compound, space group, functional, remark, site magnetic moment (max.) [μ_B], magnetization [T], absolute DOS spin polarization at E_F [%], E(lowest non-FM order) − E(FM) [meV per magnetic atom]
CoIrGa2, Fm-3m, DFT-r2SCAN, -, 1.23, 0.00, 0.0, -91
GdNiCuZnGa2, Cmcm, r²SCAN+rVV10, the magnetic order is undecided, 7.10, 0.90, 1, 0.8